DFT results

With DFT-HSE06, we obtain for TiZnCs2S4 [Fddd] a computed Eg of 3.49 eV.
With r²SCAN + spin-orbit coupling, we obtain for TiCaN2 [Pmmn] (remark: The undoped crystal's own electrons and holes change the coefficient by 10 μV/K or more up to 10¹⁸ per cm³ at 900 K, and the second set's often at heavier doping and lower temperature too. Those values hang on the gap, and on giving electrons and holes the same relaxation time. r2SCAN usually makes a gap too narrow. HSE06 gives these bands a gap of 1.84 eV) an electrical conductivity per relaxation time σ/τ of the undoped material at 600 K of 0.00018 ×10¹⁸ per Ω m s and an electrical conductivity per relaxation time σ/τ of the undoped material at 900 K of 0.011 ×10¹⁸ per Ω m s.
Calculations on stannite copper cadmium germanium selenide with DFT (LDA) yield a formation energy of -0.31 eV/atom.
With r²SCAN+rVV10, we obtain for the (211) AlZr3O surface [Pm-3m] a surface energy γ of 1.72 J/m2.